crystal, space group, case, functional, remark, result
AgNb3O8, #72, conduction electrons, r2SCAN + spin-orbit coupling, -, thermoelectric power at 900 K and a carrier density of 1e+18 cm⁻³ -727 μV K⁻¹; thermoelectric power at 900 K and a carrier density of 1e+19 cm⁻³ -529 μV K⁻¹; thermoelectric power at 900 K and a carrier density of 1e+20 cm⁻³ -331 μV K⁻¹; thermoelectric power at 900 K and a carrier density of 1e+21 cm⁻³ -140 μV K⁻¹
ScSnNbO6, #102, p-type transport, HSE06 + spin-orbit coupling, -, thermoelectric power at 900 K and a carrier density of 1e+18 cm⁻³ 710 μV K⁻¹; thermoelectric power at 900 K and a carrier density of 1e+19 cm⁻³ 512 μV K⁻¹; thermoelectric power at 900 K and a carrier density of 1e+20 cm⁻³ 315 μV K⁻¹; thermoelectric power at 900 K and a carrier density of 1e+21 cm⁻³ 136 μV K⁻¹
BaYCuTe2S, #63, conduction electrons, HSE06 + spin-orbit coupling, -, thermoelectric power at 900 K and a carrier density of 1e+18 cm⁻³ -528 μV K⁻¹; thermoelectric power at 900 K and a carrier density of 1e+19 cm⁻³ -335 μV K⁻¹; thermoelectric power at 900 K and a carrier density of 1e+20 cm⁻³ -155 μV K⁻¹
SrH4P2O6, #2, p-type transport, r2SCAN + spin-orbit coupling, "The holes are so heavy that they may hop rather than move in bands, which the calculation assumes", thermoelectric power at 900 K and a carrier density of 1e+18 cm⁻³ 852 μV K⁻¹; thermoelectric power at 900 K and a carrier density of 1e+19 cm⁻³ 654 μV K⁻¹; thermoelectric power at 900 K and a carrier density of 1e+20 cm⁻³ 456 μV K⁻¹; thermoelectric power at 900 K and a carrier density of 1e+21 cm⁻³ 257 μV K⁻¹
Na2PdH4, I4/mmm, holes, r2SCAN + spin-orbit coupling, -, thermoelectric power at 900 K and a carrier density of 1e+18 cm⁻³ 796 μV K⁻¹; thermoelectric power at 900 K and a carrier density of 1e+19 cm⁻³ 597 μV K⁻¹; thermoelectric power at 900 K and a carrier density of 1e+20 cm⁻³ 399 μV K⁻¹; thermoelectric power at 900 K and a carrier density of 1e+21 cm⁻³ 204 μV K⁻¹
Sr7H12Cl2, #174, p-type transport, r2SCAN + spin-orbit coupling, -, thermoelectric power at 900 K and a carrier density of 1e+18 cm⁻³ 820 μV K⁻¹; thermoelectric power at 900 K and a carrier density of 1e+19 cm⁻³ 622 μV K⁻¹; thermoelectric power at 900 K and a carrier density of 1e+20 cm⁻³ 423 μV K⁻¹; thermoelectric power at 900 K and a carrier density of 1e+21 cm⁻³ 224 μV K⁻¹
BaSi6ON8, #44, conduction electrons, r2SCAN + spin-orbit coupling, -, thermoelectric power at 900 K and a carrier density of 1e+18 cm⁻³ -760 μV K⁻¹; thermoelectric power at 900 K and a carrier density of 1e+19 cm⁻³ -562 μV K⁻¹; thermoelectric power at 900 K and a carrier density of 1e+20 cm⁻³ -364 μV K⁻¹; thermoelectric power at 900 K and a carrier density of 1e+21 cm⁻³ -172 μV K⁻¹
Ba2Sc2O5, #55, conduction electrons, HSE06 + spin-orbit coupling, -, thermoelectric power at 900 K and a carrier density of 1e+18 cm⁻³ -677 μV K⁻¹; thermoelectric power at 900 K and a carrier density of 1e+19 cm⁻³ -479 μV K⁻¹; thermoelectric power at 900 K and a carrier density of 1e+20 cm⁻³ -285 μV K⁻¹; thermoelectric power at 900 K and a carrier density of 1e+21 cm⁻³ -112 μV K⁻¹